First-principles data

RuCuZn intermetallic [#129] by DFT (r2SCAN) -> stiffness matrix element C$_{11}$ 320 GPa, stiffness matrix element C$_{12}$ 93.2 GPa, stiffness matrix element C$_{13}$ 160 GPa, stiffness matrix element C$_{33}$ 166 GPa, stiffness matrix element C$_{44}$ 117 GPa, stiffness matrix element C$_{66}$ 98.1 GPa